DFT results

crystal; symmetry; case; functional; remark; result
InAlO3; P63/mmc; Mg on In's site; DD-RSH-CAM; further charges may be stable; "acceptor ionization energy (0/-1) 1.78 eV; trap depth Ec − Et (0/-1) 3.77 eV"
cubic Nb12Mn3Fe; Fm-3, #202; -; DFT-r2SCAN; -; "max. atomic moment 3.49 Bohr magnetons; magnetization 0.34 T; absolute value of the spin polarization at EF 4 %; min(E_non-FM) − EFM 25 meV per magnetic atom"